Within HSE, Si on Y's site next to interstitial O in cubic Y2O3 (Ia-3) (remark: the host may rearrange around Si_Y–O_i(+3); shallow levels aren't counted) is found to have a maximum stable defect charge q of 3 e.
The C_Si-P_Si complex in silicon (Si) was studied in HSE (remark: shallow levels aren't counted), where its maximum stable defect charge q equals 1 e and its q_min (most negative stable charge) equals -1 e.
The F_O-V_O complex in baddeleyite-type hafnium oxide was studied in HSE (remark: shallow levels aren't counted), where its maximum stable defect charge q equals 3 e and its q_min (most negative stable charge) equals -2 e.
The point defect V_Ge in α-quartz germanium dioxide (P3_121, No. 152) was studied in HSE (remark: v_Ge can rearrange into a lower defect; shallow levels aren't counted), where its maximum stable defect charge q equals 0 e.
S on P's site next to a vacancy of Ga in zinc-blende GaP (F-43m) was studied in HSE (remark: shallow levels aren't counted), where its maximum stable defect charge q equals 0 e and its q_min (most negative stable charge) equals -2 e.